Calculated properties

According to mBEEF, Ag₂GaBiGeO₆ in C2 (remark: doubtful: it includes the strain energy of another functional's geometry) has a formation energy from the elements of -1.2 eV per atom.